Calculated properties

Task: estimate the DFT-r2SCAN result for HfZrFeIr [F-43m].
Answer: plasma frequency 3.93 eV, rms Fermi velocity 5.05 ×10⁵ m/s, resistivity times mean free path 16.8 ×10⁻¹⁶ Ω m² and spin polarisation of current 73 %

Q: What does r²SCAN+rVV10 give for triclinic C16H10Cl4O6Zn [P-1]?
A: The hole mass (along a) is 4.0 m_e.